| formula | space group | theory | result |
|---|---|---|---|
| monoclinic intermetallic Sr7Au5 | C2/m | DFT-r2SCAN | unit-cell volume (48 atoms) 1622 Å³ |
| orthorhombic MgZn2SSe2 | Imm2 | DFT-PBEsol | cell volume 269.1 Å³; number of formula units Z 2 |
| tetragonal barium titanium oxide (Ba3TiO5) | I4/mcm | PET-OMAD-S (machine-learned potential) | conventional cell volume (Z = 4) 620.7 Å³ |
| monoclinic CuGaSeTe | Cc | DFT-r2SCAN | conventional cell volume (16 atoms) 391.8 Å³ |
| MnAuF6 | R-3 | DFT (LDA) | unit cell volume (hexagonal axes, 24 atoms) 271.0 Å³; volume per atom 11.29 Å³ |
| ZnCo2F6 | P-31m | r2SCAN+U | unit cell volume (Z = 1) 102.4 Å³; volume per atom 11.38 Å³ |
| hexagonal MoSSe | P-6m2 | CHGNet 0.3.0+D3(BJ) (machine-learned potential) | volume of the unit cell (Z = 2) 111.0 Å³ |
| hexagonal ScHSe | P-6m2 | DFT-r2SCAN | cell volume V 41.70 Å³; number of formula units Z 1 |
| hexagonal intermetallic Mg3Cd | P6_3/mmc | DFT-r2SCAN | cell volume V 170.8 Å³; number of formula units Z 2; volume per atom 21.35 Å³ |
| K3NaSn3Se8 | P4/nbm | DFT-r2SCAN | volume of the conventional unit cell 936.9 Å³; number of formula units Z 2; volume per atom 31.23 Å³ |
| hexagonal aluminum niobium carbide (AlNbC2) | P-6m2 | MACE-MPA-0 (machine-learned potential) | unit cell volume 50.43 Å³; number of formula units Z 1 |
| ZnCdTe2 | P-4m2 | MACE-MPA-0 (machine-learned potential) | cell volume V 132.7 Å³; number of formula units Z 1; volume per atom 33.17 Å³ |
| tetragonal intermetallic Ti2Ru4NiAl3 | P4mm | PET-OMat-S (machine-learned potential) | cell volume V 137.9 Å³; number of atoms in the cell 10 |
| hexagonal rubidium potassium sodium antimonide (RbKNaSb) | P-6m2 | DFT-PBEsol | conventional cell volume 308.4 Å³; number of formula units Z 2 |
| monoclinic intermetallic SrMg3Al | P2_1/m | DFT-r2SCAN | conventional cell volume 273.1 Å³; number of atoms in the cell 10; volume per atom 27.31 Å³ |
| monoclinic ordered Sn0.5Ge0.5P2N4 | Pc | r2SCAN+rVV10 | conventional cell volume 346.4 Å³; number of atoms in the cell 28 |
| cubic intermetallic LiNbIrGa | F-43m | BEEF-vdW | unit cell volume 234.7 Å³; number of atoms in the cell 16 |
| rhombohedral Cs3Ta2As4O12Cl | R-3 | DFT-r2SCAN | volume of the conventional unit cell (hexagonal axes, 66 atoms) 1375 Å³ |
| Np3ZrP4 | Cmmm | DFT-r2SCAN | unit cell volume (Z = 2) 356.5 Å³ |
| LuZrN2 | P4/mmm | DFT-HSE06 | cell volume V 50.23 Å³; number of atoms in the cell 4 |
| CsZn2BO3Cl2 | R32 | DFT-HSE06 | cell volume (hexagonal axes) 631.7 Å³; number of formula units Z 3 |
| monoclinic intermetallic CoNi2Cu | P2/m | DFT-PBEsol | unit cell volume 42.42 Å³; number of atoms in the cell 4 |
| rhombohedral Cd2Zn3S4Se | R3m | DFT-PBEsol | unit cell volume (hexagonal axes) 660.6 Å³; number of formula units Z 3 |
| rhombohedral cadmium mercury sulfide (CdHgS2) | R3m | HISS | conventional cell volume (hexagonal axes) 605.5 Å³; number of formula units Z 6 |
| orthorhombic PdNiGeSi | Pmn2_1 | DFT-PBE | cell volume (Z = 2) 115.8 Å³ |
| tetragonal intermetallic MnNi3Pt4 | I4/mmm | DFT-r2SCAN | unit cell volume (Z = 2) 216.0 Å³ |
| cubic La4OTe4 | P-43m | r2SCAN+rVV10 | conventional cell volume (Z = 1) 274.3 Å³ |
| CaCd3Ru2Zn6 | R3m | DFT-r2SCAN | volume of the conventional unit cell (hexagonal axes) 598.5 Å³; number of atoms in the cell 36; volume per atom 16.63 Å³ |
| rhombohedral ordered Zn0.5Hg0.5TiO3 | R3 | vdW-DF3-opt2 | unit cell volume (hexagonal axes, 30 atoms) 340.0 Å³ |
| rhombohedral intermetallic FeNi3 | R-3m | DFT-r2SCAN | cell volume (hexagonal axes, 12 atoms) 130.1 Å³ |
| rhombohedral MgGePBi | R3m | PET-OMat-S (machine-learned potential) | cell volume V (hexagonal axes) 323.5 Å³; number of atoms in the cell 12 |
| rhombohedral zinc hafnium nitride (ZnHfN2) | R-3m | SOGGA | unit cell volume (hexagonal axes, Z = 3) 161.6 Å³ |